Computed values

1. Zr8Rh3Ag (space group P4/mmm): r2SCAN CIE L* 81, CIELAB red-green coordinate a* -1, CIELAB yellow-blue coordinate b* 2, C* (CIELAB color) 3